We ran DFT-r2SCAN on IrMgBa2O6 (11-20) in No. 186 and found that its γ_surf is 0.97 J m⁻². We ran DFT-r2SCAN on PtRhSr (001) in No. 74 (a half layer of Pt termination above Sr) and found that its γ_surf is 1.41 J m⁻². When Ga3Ni2La (11-20) in No. 191 (no spin) is calculated with DFT-r2SCAN, the γ_surf is 1.29 J m⁻². When HgCsFCl2 (010) in No. 11 (6.7 Å film) is calculated with optB88-vdW (remark: doubtful: it includes the strain energy of another functional's geometry), the γ_surf is 0.27 J m⁻².